Computed values

[r²SCAN] La₃Mg₇Pt₄ (C2/m, monoclinic): plasma frequency ωp = 3.29 eV, √⟨v_F²⟩ = 3.87 ×10⁵ m/s, bulk resistivity × electron mean free path = 19.1 ×10⁻¹⁶ Ω m², lowest plasma frequency ωp = 2.33 eV, largest principal value of ωp = 4.22 eV, electrical resistivity times electron mean free path (ρ·λ) for transport along the best axis = 12.3 ×10⁻¹⁶ Ω m²
[r²SCAN] Rh₂SbSi (P2₁/m, monoclinic): modulus of elasticity in shear = 78.2 GPa, elastic modulus = 203 GPa, Poisson coefficient = 0.30, volumetric mass density = 9.01 g/cc, bulk modulus B = 168 GPa, universal anisotropy index A^U = 0.49